First-principles data

Calculations on Al3Ga3P2As4 (P3m1) with PBEsol yield a conventional cell volume of 263.3 Å³ and a number of atoms in the cell of 12.
Calculations on Te (Fmmm) with vdW-DF-cx yield a cell volume V of 240.0 Å³ and a number of atoms in the cell of 8.